Compound; Symmetry; System; Theory; Remark; Result
YBiO4; P2/c, No. 13; Y_{Bi} center, in equilibrium with the host's decomposition products; r²SCAN with HSE06 band edges; further charges may be stable; "formation energy with Fermi level at valence band top (charge 0) 2.21 eV; formation energy with Fermi level at valence band top (charge -1) 3.56 eV; formation energy with Fermi level at valence band top (charge -2) 4.68 eV"
beta-SrCN2; -; V_{N} center, in the growth limit that most favours this defect; r²SCAN with HSE06 band edges; -; "formation energy with Fermi level at valence band top (charge +1) -1.97 eV; formation energy with Fermi level at valence band top (charge 0) 1.60 eV; formation energy with Fermi level at valence band top (charge -1) 5.86 eV"
Cs(NH3)NH2; Pnma; interstitial Cu, in equilibrium with the phases into which the crystal would decompose; r²SCAN with HSE06 band edges; -; "formation energy with Fermi level at valence band top (charge +1) -1.07 eV; formation energy with Fermi level at valence band top (charge -1) 6.17 eV"
Ca2Sn; Pnma, No. 62; Sb_{Sn} center, in the growth limit that most favours this defect; r²SCAN with HSE06 band edges; further charges may be stable; "formation energy with Fermi level at valence band top (charge +1) -0.11 eV; formation energy with Fermi level at valence band top (charge 0) 0.28 eV"
SrWO4; P4/nbm, No. 125; N_{O} center, in the growth limit that most favours this defect; r²SCAN with HSE06 band edges; further charges may be stable; "formation energy with Fermi level at valence band top (charge +3) -1.93 eV; formation energy with Fermi level at valence band top (charge +2) -1.01 eV; formation energy with Fermi level at valence band top (charge 0) 2.24 eV; formation energy with Fermi level at valence band top (charge -1) 4.91 eV"
SrZnPF; P4/nmm, No. 129; La_{Sr} center, in the growth limit that most favours this defect; r²SCAN with HSE06 band edges; further charges may be stable; "formation energy with Fermi level at valence band top (charge +1) -0.99 eV; formation energy with Fermi level at valence band top (charge 0) 0.70 eV"
ZnBeSe2; I-42d, No. 122; Zn_{Se} center, in the growth limit that most favours this defect; r²SCAN with HSE06 band edges; -; formation energy with Fermi level at valence band top (charge -4) 16.91 eV
zircon-type HoAsO4; -; As_{i} center, in the growth limit that most favours this defect; r²SCAN with HSE06 band edges; -; formation energy with Fermi level at valence band top (charge -1) 9.71 eV